First-principles data

When substitutional N on the O site (NO) in Bi4Ge3O12 in I-43d, no. 220 is calculated with r²SCAN with HSE06 band edges, the zero phonon line (electron capture at charge 0) is 3.27 eV, the relaxation energy (electron capture at charge 0) is 1.09 eV, the mean phonon energy (electron capture at charge 0) is 47 meV, the lower bound on the Huang Rhys factor (electron capture at charge 0) is 23.5, the classical barrier to nonradiative capture (electron capture at charge 0) is 1.08 eV and the emission peak if radiative (electron capture at charge 0) is 2.18 eV. We ran r²SCAN+rVV10 with HSE06 band edges on As vacancy in CuAu-ordered InAlAs2 in P-4m2 (remark: further charges may be stable) and found that its zero phonon line (hole capture at charge -1) is 1.07 eV, its relaxation energy (hole capture at charge -1) is 0.63 eV, its mean phonon energy (hole capture at charge -1) is 15 meV, its lower bound on the Huang Rhys factor (hole capture at charge -1) is 41.4, its classical barrier to nonradiative capture (hole capture at charge -1) is 0.08 eV and its emission peak if radiative (hole capture at charge -1) is 0.44 eV. We ran r²SCAN+rVV10 with HSE06 band edges on a S-on-Cd antisite (SCd) in ordered Mg0.2Cd0.8S in R3m, no. 160 (site 3a: 0 0 0.4) and found that its zero phonon line (hole capture at charge -2) is 1.48 eV, its relaxation energy (hole capture at charge -2) is 0.43 eV, its mean phonon energy (hole capture at charge -2) is 27 meV, its lower bound on the Huang Rhys factor (hole capture at charge -2) is 15.9, its classical barrier to nonradiative capture (hole capture at charge -2) is 0.66 eV and its emission peak if radiative (hole capture at charge -2) is 1.06 eV. We ran DFT-HSE06 on substitutional N on the S site (NS) in ottemannite Sn2S3 (on the 4c site with fractional coordinates (0.02, 0.25, 0.39)) and found that its zero phonon line (electron capture at charge 0) is 1.01 eV, its relaxation energy (electron capture at charge 0) is 0.45 eV, its mean phonon energy (electron capture at charge 0) is 34 meV, its lower bound on the Huang Rhys factor (electron capture at charge 0) is 13.3, its classical barrier to nonradiative capture (electron capture at charge 0) is 0.17 eV and its emission peak if radiative (electron capture at charge 0) is 0.56 eV. We ran r²SCAN+rVV10 with HSE06 band edges on substitutional As on the Ge site (AsGe) in Sc2GeSe4 in Fd-3m, no. 227 (remark: further charges may be stable) and found that its zero phonon line (electron capture at charge +1) is 0.91 eV, its relaxation energy (electron capture at charge +1) is 0.22 eV, its mean phonon energy (electron capture at charge +1) is 18 meV, its lower bound on the Huang Rhys factor (electron capture at charge +1) is 12.4, its classical barrier to nonradiative capture (electron capture at charge +1) is 0.55 eV and its emission peak if radiative (electron capture at charge +1) is 0.69 eV. We ran r²SCAN with HSE06 band edges on substitutional Al on the Ge site (AlGe) in MgGeTeO6 in P-31c, no. 163 (remark: further charges may be stable) and found that its zero phonon line (electron capture at charge 0) is 3.05 eV, its relaxation energy (electron capture at charge 0) is 1.28 eV, its mean phonon energy (electron capture at charge 0) is 65 meV, its lower bound on the Huang Rhys factor (electron capture at charge 0) is 19.6, its classical barrier to nonradiative capture (electron capture at charge 0) is 0.61 eV and its emission peak if radiative (electron capture at charge 0) is 1.77 eV. When an Al vacancy defect (VAl) in gallium aluminum telluride GaAlTe3 in Cc, no. 9 is calculated with r²SCAN+rVV10 with HSE06 band edges (remark: further charges may be stable), the zero phonon line (hole capture at charge -2) is 1.01 eV, the relaxation energy (hole capture at charge -2) is 0.53 eV, the mean phonon energy (hole capture at charge -2) is 7 meV, the lower bound on the Huang Rhys factor (hole capture at charge -2) is 74.7, the classical barrier to nonradiative capture (hole capture at charge -2) is 0.11 eV and the emission peak if radiative (hole capture at charge -2) is 0.48 eV. When O vacancy in YScO3 in Ibca (site 16f at 0.12 0.11 0.16) is calculated with DFT-HSE06 (remark: further charges may be stable), the zero phonon line (hole capture at charge +1) is 3.35 eV, the relaxation energy (hole capture at charge +1) is 1.09 eV, the mean phonon energy (hole capture at charge +1) is 54 meV, the lower bound on the Huang Rhys factor (hole capture at charge +1) is 20.3, the classical barrier to nonradiative capture (hole capture at charge +1) is 1.17 eV and the emission peak if radiative (hole capture at charge +1) is 2.26 eV. We ran DD-RSH-CAM on N vacancy in GaAl7N8 in Cm (site 4b at 0.15 0.25 0.17) and found that its zero phonon line (hole capture at charge 0) is 4.65 eV, its relaxation energy (hole capture at charge 0) is 0.93 eV, its mean phonon energy (hole capture at charge 0) is 64 meV, its lower bound on the Huang Rhys factor (hole capture at charge 0) is 14.4, its classical barrier to nonradiative capture (hole capture at charge 0) is 3.71 eV and its emission peak if radiative (hole capture at charge 0) is 3.72 eV. When a Fe vacancy defect (VFe) in orthorhombic FeS2 is calculated with r²SCAN with HSE06 band edges (remark: further charges may be stable), the zero phonon line (hole capture at charge -2) is 1.15 eV, the relaxation energy (hole capture at charge -2) is 0.09 eV, the emission peak if radiative (hole capture at charge -2) is 1.07 eV and the emission width at 300 K (hole capture at charge -2) is 0.16 eV. When substitutional S on the O site (SO) in rutile HfO2 in P42/mnm, no. 136 is calculated with r²SCAN with HSE06 band edges (remark: further charges may be stable), the zero phonon line (electron capture at charge +2) is 4.20 eV, the relaxation energy (electron capture at charge +2) is 2.87 eV, the mean phonon energy (electron capture at charge +2) is 48 meV, the lower bound on the Huang Rhys factor (electron capture at charge +2) is 59.7, the classical barrier to nonradiative capture (electron capture at charge +2) is 0.15 eV and the emission peak if radiative (electron capture at charge +2) is 1.33 eV. When a S vacancy defect (VS) in rubidium copper titanium sulfide Rb2Cu2TiS4 in P42/mcm, no. 132 is calculated with r²SCAN with HSE06 band edges (remark: further charges may be stable), the zero phonon line (hole capture at charge 0) is 1.64 eV, the relaxation energy (hole capture at charge 0) is 0.52 eV, the mean phonon energy (hole capture at charge 0) is 15 meV and the emission peak if radiative (hole capture at charge 0) is 1.12 eV. We ran r²SCAN with HSE06 band edges on interstitial Mg (Mg_i) in magnesium molybdenum nitride Mg3MoN4 in Pmn21, no. 31 (remark: further charges may be stable) and found that its zero phonon line (hole capture at charge +1) is 3.07 eV, its mean phonon energy (hole capture at charge +1) is 78 meV and its emission peak if radiative (hole capture at charge +1) is 2.48 eV. When Si on Ga's site in Cu2GaBS4 in I-4 is calculated with r²SCAN with HSE06 band edges, the zero phonon line (hole capture at charge -1) is 2.01 eV, the relaxation energy (hole capture at charge -1) is 0.55 eV, the emission peak if radiative (hole capture at charge -1) is 1.46 eV and the emission width at 300 K (hole capture at charge -1) is 0.42 eV. We ran r²SCAN+rVV10 with HSE06 band edges on substitutional Tb on the Rb site (TbRb) in rubidium titanium bromide RbTi2Br9 in P2/c, no. 13 (remark: further charges may be stable) and found that its zero phonon line (electron capture at charge +2) is 1.45 eV, its relaxation energy (electron capture at charge +2) is 0.31 eV, its mean phonon energy (electron capture at charge +2) is 23 meV, its lower bound on the Huang Rhys factor (electron capture at charge +2) is 13.6, its classical barrier to nonradiative capture (electron capture at charge +2) is 1.06 eV and its emission peak if radiative (electron capture at charge +2) is 1.14 eV. We ran DD-RSH-CAM on substitutional Co on the Ba site (CoBa) in tetragonal BaTiO3 (remark: further charges may be stable; By its imaginary polar vibration the perfect crystal would distort at 0 K, and these numbers are for the undistorted form) and found that its zero phonon line (electron capture at charge +1) is 3.17 eV and its mean phonon energy (electron capture at charge +1) is 72 meV. When interstitial F (F_i) in rutile MgF2 is calculated with r²SCAN with HSE06 band edges, the zero phonon line (electron capture at charge 0) is 6.28 eV, the relaxation energy (electron capture at charge 0) is 2.56 eV, the emission peak if radiative (electron capture at charge 0) is 3.72 eV and the emission width at 300 K (electron capture at charge 0) is 1.04 eV. When substitutional Cr on the Ca site (CrCa) in Ba3Ca2Si2N6 in C2/c, no. 15 is calculated with r²SCAN with HSE06 band edges (remark: further charges may be stable), the zero phonon line (electron capture at charge +2) is 1.49 eV, the relaxation energy (electron capture at charge +2) is 0.81 eV, the mean phonon energy (electron capture at charge +2) is 61 meV, the lower bound on the Huang Rhys factor (electron capture at charge +2) is 13.3, the classical barrier to nonradiative capture (electron capture at charge +2) is 0.14 eV and the emission peak if radiative (electron capture at charge +2) is 0.68 eV. We ran r²SCAN with HSE06 band edges on Tm on Li's site in Li4SeO5 in C2/c (site 8f at 0.11 0.17 0.44) (remark: further charges may be stable) and found that its zero phonon line (hole capture at charge 0) is 2.45 eV, its relaxation energy (hole capture at charge 0) is 1.15 eV, its mean phonon energy (hole capture at charge 0) is 62 meV, its lower bound on the Huang Rhys factor (hole capture at charge 0) is 18.6, its classical barrier to nonradiative capture (hole capture at charge 0) is 0.37 eV and its emission peak if radiative (hole capture at charge 0) is 1.30 eV. When V on Sn's site in Mg2SnGeP4 in I-4 is calculated with r²SCAN with HSE06 band edges, the zero phonon line (hole capture at charge -1) is 1.14 eV, the relaxation energy (hole capture at charge -1) is 0.16 eV, the mean phonon energy (hole capture at charge -1) is 39 meV, the lower bound on the Huang Rhys factor (hole capture at charge -1) is 4.0, the classical barrier to nonradiative capture (hole capture at charge -1) is 1.52 eV and the emission peak if radiative (hole capture at charge -1) is 0.98 eV. When Se vacancy in Be5Te3Se2 in I-4m2 is calculated with r²SCAN with HSE06 band edges, the zero phonon line (electron capture at charge +2) is 1.37 eV, the relaxation energy (electron capture at charge +2) is 0.38 eV, the mean phonon energy (electron capture at charge +2) is 28 meV, the lower bound on the Huang Rhys factor (electron capture at charge +2) is 13.4, the classical barrier to nonradiative capture (electron capture at charge +2) is 0.65 eV and the emission peak if radiative (electron capture at charge +2) is 0.99 eV. We ran r²SCAN with HSE06 band edges on a Cu-on-La antisite (CuLa) in La3CuSiS7 in P63, no. 173 and found that its zero phonon line (electron capture at charge -1) is 1.64 eV, its relaxation energy (electron capture at charge -1) is 0.30 eV, its mean phonon energy (electron capture at charge -1) is 26 meV, its lower bound on the Huang Rhys factor (electron capture at charge -1) is 11.6, its classical barrier to nonradiative capture (electron capture at charge -1) is 1.51 eV and its emission peak if radiative (electron capture at charge -1) is 1.34 eV. We ran r²SCAN with HSE06 band edges on interstitial O (O_i) in brannerite-type MgV2O6 and found that its zero phonon line (hole capture at charge -2) is 2.45 eV, its relaxation energy (hole capture at charge -2) is 1.07 eV, its mean phonon energy (hole capture at charge -2) is 43 meV, its lower bound on the Huang Rhys factor (hole capture at charge -2) is 25.1, its classical barrier to nonradiative capture (hole capture at charge -2) is 0.44 eV and its emission peak if radiative (hole capture at charge -2) is 1.38 eV. When an As vacancy defect (VAs) in ordered MgSn0.5Si0.5As2 in I-4, no. 82 is calculated with r²SCAN+rVV10 with HSE06 band edges, the zero phonon line (hole capture at charge -1) is 1.04 eV, the relaxation energy (hole capture at charge -1) is 0.32 eV, the mean phonon energy (hole capture at charge -1) is 19 meV, the lower bound on the Huang Rhys factor (hole capture at charge -1) is 16.5, the classical barrier to nonradiative capture (hole capture at charge -1) is 0.41 eV and the emission peak if radiative (hole capture at charge -1) is 0.72 eV. When interstitial F (F_i) in rubidium hafnium fluoride RbHfF5 in Cmce, no. 64 is calculated with r²SCAN with HSE06 band edges, the zero phonon line (electron capture at charge 0) is 6.39 eV, the relaxation energy (electron capture at charge 0) is 2.53 eV, the emission peak if radiative (electron capture at charge 0) is 3.87 eV and the emission width at 300 K (electron capture at charge 0) is 1.00 eV. We ran r²SCAN with HSE06 band edges on interstitial Se (Se_i) in palladium selenide PdSe in P42/mbc, no. 135 (remark: further charges may be stable) and found that its zero phonon line (electron capture at charge +3) is 0.55 eV, its relaxation energy (electron capture at charge +3) is 0.11 eV, its emission peak if radiative (electron capture at charge +3) is 0.45 eV and its emission width at 300 K (electron capture at charge +3) is 0.18 eV. We ran r²SCAN with HSE06 band edges on Al on Zr's site in Hf7ZrO16 in P1 (remark: further charges may be stable) and found that its zero phonon line (electron capture at charge 0) is 4.90 eV, its relaxation energy (electron capture at charge 0) is 1.38 eV, its mean phonon energy (electron capture at charge 0) is 54 meV, its lower bound on the Huang Rhys factor (electron capture at charge 0) is 25.7, its classical barrier to nonradiative capture (electron capture at charge 0) is 2.26 eV and its emission peak if radiative (electron capture at charge 0) is 3.53 eV. We ran r²SCAN+rVV10 with HSE06 band edges on substitutional Br on the S site (BrS) in MgPSeS2 in C2/m, no. 12 and found that its zero phonon line (electron capture at charge +1) is 1.83 eV, its relaxation energy (electron capture at charge +1) is 1.07 eV, its mean phonon energy (electron capture at charge +1) is 27 meV, its lower bound on the Huang Rhys factor (electron capture at charge +1) is 40.5, its classical barrier to nonradiative capture (electron capture at charge +1) is 0.13 eV and its emission peak if radiative (electron capture at charge +1) is 0.75 eV. We ran r²SCAN with HSE06 band edges on substitutional P on the S site (PS) in Y3ONS2 in C2/m, no. 12 (Wyckoff site 4i, x = 0.36, y = 0, z = 0.53) and found that its zero phonon line (electron capture at charge 0) is 2.05 eV, its relaxation energy (electron capture at charge 0) is 0.52 eV, its mean phonon energy (electron capture at charge 0) is 38 meV, its lower bound on the Huang Rhys factor (electron capture at charge 0) is 13.6 and its emission peak if radiative (electron capture at charge 0) is 1.53 eV. When a Sr-on-Sn antisite (SrSn) in strontium tin oxide SrSnO3 in Imma, no. 74 is calculated with r²SCAN with HSE06 band edges (remark: further charges may be stable; The perfect crystal gains by a distortion that a defect or a carrier set off in another calculation, so it is probably unstable at 0 K, and these numbers are for the undistorted form), the zero phonon line (electron capture at charge -1) is 2.03 eV, the relaxation energy (electron capture at charge -1) is 1.39 eV, the mean phonon energy (electron capture at charge -1) is 52 meV, the lower bound on the Huang Rhys factor (electron capture at charge -1) is 26.7 and the classical barrier to nonradiative capture (electron capture at charge -1) is 0.08 eV. When substitutional Tm on the Ba site (TmBa) in barium aluminum niobium oxide Ba2AlNbO6 in Fm-3m, no. 225 is calculated with r²SCAN with HSE06 band edges (remark: further charges may be stable), the zero phonon line (hole capture at charge 0) is 3.81 eV, the relaxation energy (hole capture at charge 0) is 0.94 eV, the mean phonon energy (hole capture at charge 0) is 78 meV, the lower bound on the Huang Rhys factor (hole capture at charge 0) is 12.1, the classical barrier to nonradiative capture (hole capture at charge 0) is 2.20 eV and the emission peak if radiative (hole capture at charge 0) is 2.87 eV. We ran r²SCAN with HSE06 band edges on Ti on V's site in V2O5 in Cc (site 4a at 0.2 0.27 0.71) (remark: further charges may be stable) and found that its zero phonon line (electron capture at charge 0) is 1.87 eV, its relaxation energy (electron capture at charge 0) is 1.26 eV, its mean phonon energy (electron capture at charge 0) is 71 meV and its lower bound on the Huang Rhys factor (electron capture at charge 0) is 17.7.